Calculated properties

| Crystal | Symmetry | System | lab value | Method | Remark | Result |
|---|---|---|---|---|---|---|
| trigonal Al3 As1 N1 P1 | P3m1, #156 | +2% strain along [11̄00], no Poisson relaxation | - | r²SCAN | - | lowest optical phonon at the zone centre (negative if imaginary) 53.04 cm⁻¹ |
| tetragonal Cu-In-Au-Sn compound Cu₂InAuSn₂ | P4̄m2, #115 | - | - | SevenNet-l3i5 (machine-learned potential) | - | lowest optical phonon at the zone centre (negative if imaginary) 17.38 cm⁻¹ |
| tetragonal Hf-Zr-Mo-Ir compound HfZrMoIr | P4mm, #99 | - | - | r²SCAN | - | lowest optical phonon at the zone centre (negative if imaginary) 98.99 cm⁻¹ |
| trigonal ordered BeCd₀.₅Zn₀.₅O₂ | P3m1, #156 | - | - | GGA-PBEsol | - | lowest optical phonon at the zone centre (negative if imaginary) 38.46 cm⁻¹ |
| CsBr2 | C2/m | - | - | GGA-PBEsol | - | lowest optical phonon at the zone centre (negative if imaginary) 14.77 cm⁻¹ |
| Cu3Au-type Pt₃Sn | - | +1% (001) biaxial strain | - | r²SCAN | - | lowest optical phonon at the zone centre (negative if imaginary) 79.72 cm⁻¹ |
| trigonal C1 Ge6 Si1 | P3m1, #156 | +1.5% biaxial strain in (0001), no Poisson relaxation | - | r²SCAN | - | lowest optical phonon at the zone centre (negative if imaginary) 56.97 cm⁻¹ |
| cubic Nb-Mo compound Nb₃Mo | Fm3̄m, #225 | - | - | LDA | - | lowest optical phonon at the zone centre (negative if imaginary) 195.3 cm⁻¹ |
| rhombohedral ordered Hg₀.₂₅Cd₀.₇₅S₀.₇₅Se₀.₂₅ | R3m, #160 | - | - | GGA-PBEsol | - | lowest optical phonon at the zone centre (negative if imaginary) 23.27 cm⁻¹ |
| Ga4AsBi3 | I-42m | on the lattice of Ga4AsSb3 | - | SevenNet-0 (machine-learned potential) | - | lowest optical phonon at the zone centre (negative if imaginary) 42.44 cm⁻¹ |
| tetragonal ordered Ba₀.₅Sr₁.₅Zn | P4mm, #99 | +2% strain along [001], no Poisson relaxation | - | SevenNet-0 (machine-learned potential) | - | lowest optical phonon at the zone centre (negative if imaginary) 29.69 cm⁻¹ |
| tetragonal Au-Cu-Sn-Bi compound Au₂Cu₂SnBi | I4mm, #107 | - | - | HSE | - | lowest optical phonon at the zone centre (negative if imaginary) 34.20 cm⁻¹ |
| hexagonal dihafnium sulfide (Hf₂S) | P6₃/mmc, #194 | -1.5% (0001) biaxial strain | - | HSE | - | lowest optical phonon at the zone centre (negative if imaginary) 79.90 cm⁻¹ |
| rhombohedral Zr-Nb compound Zr₂Nb₅ | R3̄m, #166 | - | - | GGA-PBEsol | - | lowest optical phonon at the zone centre (negative if imaginary) 37.05 cm⁻¹ |
| orthorhombic hafnium dioxide (HfO₂) | Pnma, #62 | - | HfO2 (phase not stated): thermal conductivity 1.67 W/(m K) (311 K) | GGA-PBEsol | - | lowest optical phonon at the zone centre (negative if imaginary) 50.51 cm⁻¹; mean lattice thermal conductivity at 300 K 14.75 W/(m K); mean lattice thermal conductivity at 300 K with a single isotope of each element 14.81 W/(m K) |
| orthorhombic S4 Si1 Sr2 | Ama2, #40 | - | - | PET-OMAD-S (machine-learned potential) | - | lowest optical phonon at the zone centre (negative if imaginary) 40.78 cm⁻¹ |
| tetragonal Ni-Pt-Al compound NiPtAl₂ | P4/mmm, #123 | keeping the RuPtAl₂ lattice | - | GGA-PBEsol | - | lowest optical phonon at the zone centre (negative if imaginary) 102.1 cm⁻¹ |
| RbLaS2 | R-3m | - | - | GGA-PBEsol | - | lowest optical phonon at the zone centre (negative if imaginary) 68.84 cm⁻¹; mean lattice thermal conductivity at 300 K 3.048 W/(m K); lattice thermal conductivity across the c axis at 300 K 3.636 W/(m K); lattice thermal conductivity along the c axis at 300 K 1.871 W/(m K); mean lattice thermal conductivity at 300 K with a single isotope of each element 3.064 W/(m K) |
| tetragonal Mn-Sn-Al compound MnSnAl | P4₂/mmc, #131 | - | - | r²SCAN | doubtful | lowest optical phonon at the zone centre (negative if imaginary) 29.63 cm⁻¹ |
| tetragonal Hf-Mo-Au compound Hf₂MoAu | P4/mmm, #123 | - | - | PET-MAD-S 1.6 (machine-learned potential) | - | lowest optical phonon at the zone centre (negative if imaginary) 83.84 cm⁻¹ |
| tetragonal C2 K1 S2 | I4/mmm, #139 | - | - | r²SCAN | - | lowest optical phonon at the zone centre (negative if imaginary) 57.19 cm⁻¹; mean electronic relative permittivity 3.502; long-wavelength refractive index (mean over directions) 1.871; birefringence (extraordinary less ordinary index) -0.472 |
| hexagonal Hf-Al compound HfAl₂ | P6/mmm, #191 | - | - | BLYP | - | lowest optical phonon at the zone centre (negative if imaginary) 124.0 cm⁻¹ |
| tetragonal Rb-Ca-Mg-Bi compound Rb₂CaMgBi₂ | P4̄m2, #115 | - | - | GGA-PBEsol | - | lowest optical phonon at the zone centre (negative if imaginary) 50.16 cm⁻¹ |
| orthorhombic tantalum vanadium silicide TaV₂Si₆ | C222, #21 | - | - | r²SCAN | - | lowest optical phonon at the zone centre (negative if imaginary) 139.2 cm⁻¹ |